Simulation summary

Ga4AsBi3 [R3m]
functional: r2SCAN+SOC
density of states within about 0.2 eV of the Fermi level: 0.072 states/eV per atom

MgLaZn2Ga [I-4m2]
functional: HSE06
density of states within about 0.2 eV of the Fermi level: 0.442 states/eV per atom

FeAu4Cu3 [Pmmm]
functional: GGA-PBEsol
density of states within about 0.2 eV of the Fermi level: 0.389 states/eV per atom
spin polarisation near the Fermi level: -34.26 %
largest spin moment on one atom: 2.920 μB

ScTiFe2C [P4/mmm], on the lattice of ScMnFe2C
functional: HSE03
density of states within about 0.2 eV of the Fermi level: 0.429 states/eV per atom
spin polarisation near the Fermi level: -8.88 %
largest spin moment on one atom: 2.606 μB

NbHfB2 (niobium hafnium boride) [Amm2], on the lattice of NbMoB2
functional: OFR2
density of states within about 0.2 eV of the Fermi level: 0.334 states/eV per atom
mean Fermi velocity: 5.300 10⁵ m/s

Y2AsTe [R-3m]
functional: r²SCAN
density of states within about 0.2 eV of the Fermi level: 0.372 states/eV per atom
mean Fermi velocity: 6.199 10⁵ m/s
Drude plasma energy (mean over directions): 3.991 eV
Drude plasma energy (in the basal plane): 4.379 eV
Drude plasma energy (along c): 3.069 eV
resistivity times mean free path, ρλ (mean over directions): 20.58 10⁻¹⁶ Ω m²

In2GaTe3 (indium gallium telluride) [P-3m1], -1% biaxial strain in the (0001) plane
functional: SCAN
density of states within about 0.2 eV of the Fermi level: 0.371 states/eV per atom

Pd-Al compound Pd2Al3 [P63/mmc], at 6 GPa
functional: LDA
density of states within about 0.2 eV of the Fermi level: 0.391 states/eV per atom

YGaI (yttrium gallium iodide) [P-3m1]
functional: r2SCAN+D3(BJ)
density of states within about 0.2 eV of the Fermi level: 0.197 states/eV per atom

W-Al compound WAl5 [R32], +2.4% uniaxial strain along [1-100]
functional: OFR2
density of states within about 0.2 eV of the Fermi level: 0.257 states/eV per atom
energy relative to the unstrained cell: 4.744 meV/atom
uniaxial stress, positive in tension: 4.241 GPa

Rh-Co-Ag-Au compound RhCo3Ag3Au [P-4m2], on the lattice of RhCo3Ag3Cu
functional: r²SCAN
remark: doubtful: it relaxed to a cell whose proportions differ from the given one's by over 8%
density of states within about 0.2 eV of the Fermi level: 0.628 states/eV per atom
spin polarisation near the Fermi level: -58.70 %
largest spin moment on one atom: 2.105 μB

YRhPtAu [Pmmm]
functional: MS-B86bl
density of states within about 0.2 eV of the Fermi level: 0.722 states/eV per atom
mean Fermi velocity: 3.613 10⁵ m/s